Computed values

Q: What does r²SCAN, with a whole hole give for RuOCl2 [Immm] (element: O, hole: whole)?
A: The first inflection of the O K edge with a whole hole is 529.3 eV, the first peak of the O K edge with a whole hole is 529.7 eV, the cross-section at the first peak of the O K edge with a whole hole is 1.511 Mb and the tallest peak of the O K edge with a whole hole is 529.7 eV.